First-principles data

r²SCAN+SOC run on Pt2CoAl3 (space group P4/mmm) finished: unit cell volume (6 atoms) = 79.92 Å³
GFN1-xTB (tight binding) run on Al₂Ga₂P₂AsSb (space group Cm) finished: unit cell volume = 370.4 Å³, number of atoms in the cell = 16
r²SCAN run on HfPt₁₂Sn₃ (space group P4/mmm) finished: unit cell volume (Z = 1) = 260.2 Å³, volume per atom = 16.26 Å³
rev-vdW-DF2 run on Na₂ZrS₃ (space group C2/m) finished: unit cell volume = 503.0 Å³, number of atoms in the cell = 24, volume per atom = 20.96 Å³
rev-vdW-DF2 run on InAlPSb (space group P222₁) finished: unit cell volume (8 atoms) = 220.5 Å³
PET-OMAD-S (machine-learned potential) run on Sn₃GeTe₄ (space group R3m) finished: unit cell volume (hexagonal axes, 24 atoms) = 722.4 Å³
r²SCAN run on Mn₆Pt₉Ga₄ (space group P4/mmm) finished: unit cell volume (Z = 1) = 288.2 Å³
PET-OMat-S (machine-learned potential) run on Pd₆CuAu (space group P2/m) finished: unit cell volume = 122.2 Å³, number of atoms in the cell = 8, volume per atom = 15.27 Å³
r²SCAN run on Hg₂Mn₆S₇Se (space group P3m1) (remark: not the ground state) finished: unit cell volume (16 atoms) = 379.2 Å³
r²SCAN run on HgTeO4 (space group C2/c) finished: unit cell volume = 358.1 Å³, number of atoms in the cell = 24
GGA-PBEsol run on quartz-type aluminum orthoarsenate finished: unit cell volume = 250.1 Å³, number of atoms in the cell = 18
GGA-PBEsol run on LiSn₂As₂ (space group R3̄m) finished: unit cell volume (hexagonal axes, 15 atoms) = 342.0 Å³, volume per atom = 22.80 Å³
GGA-PBEsol run on YRu4Si6 (space group I-42m) finished: unit cell volume (Z = 2) = 350.1 Å³
GGA-PBEsol run on Co (cobalt metal) (space group R3̄m) finished: unit cell volume (hexagonal axes, 9 atoms) = 93.34 Å³
PET-OMat-S (machine-learned potential) run on tetragonal La₂CoO₄ (space group I4/mmm) finished: unit cell volume = 191.4 Å³, number of atoms in the cell = 14
r²SCAN run on YRuO3 (space group Cmcm) finished: unit cell volume (Z = 4) = 223.8 Å³, volume per atom = 11.19 Å³
r²SCAN run on Au₄TeSe₅ (space group I4/m) finished: unit cell volume = 427.3 Å³, number of atoms in the cell = 20, volume per atom = 21.36 Å³
r²SCAN run on HfNbC₂ (space group P4/mmm) finished: unit cell volume (4 atoms) = 47.55 Å³, volume per atom = 11.89 Å³
PET-OMat-S (machine-learned potential) run on BeCu₂SnSe₄ (space group Aem2) finished: unit cell volume = 713.6 Å³, number of formula units Z = 4
GFN1-xTB (tight binding) run on SnSi₇C₈ (space group P3m1) finished: unit cell volume = 184.4 Å³, number of formula units Z = 1
GGA-PBEsol run on zinc-blende ZnS finished: unit cell volume = 153.8 Å³, number of atoms in the cell = 8, volume per atom = 19.23 Å³
GGA-PBEsol run on InB₅P₂Sb₄ (space group P3m1) finished: unit cell volume (Z = 1) = 215.0 Å³, volume per atom = 17.92 Å³
GGA-PBEsol run on AlB2-type TaB2 (space group P6/mmm) finished: unit cell volume = 27.08 Å³, number of formula units Z = 1
LDA run on ZrTiC2 (space group P4/mmm) finished: unit cell volume (4 atoms) = 44.54 Å³
r²SCAN run on FeRuPt₄Ni₄ (space group P4mm) finished: unit cell volume (Z = 1) = 130.3 Å³
GGA-PBE run on SrCdP (space group P6̄m2) finished: unit cell volume (Z = 1) = 78.05 Å³
r²SCAN+rVV10 run on C₁₈H₁₀S₄ (space group P1̄) finished: unit cell volume = 381.5 Å³, number of formula units Z = 1, volume per atom = 11.92 Å³
r²SCAN run on Ni14RhCu (space group Amm2) finished: unit cell volume (Z = 2) = 347.5 Å³
r²SCAN run on YScGaN3 (space group C2/m) finished: unit cell volume (Z = 4) = 289.4 Å³
r²SCAN+D4 run on Pb₅Ge₃O₁₁ (PGO) (space group P3) finished: unit cell volume = 969.6 Å³, number of atoms in the cell = 57
r²SCAN run on YCrB4-type YbAlB₄ finished: unit cell volume = 237.6 Å³, number of formula units Z = 4
r²SCAN run on TlY(TeO3)2 (space group P21/c) finished: unit cell volume = 356.0 Å³, number of formula units Z = 2, volume per atom = 17.80 Å³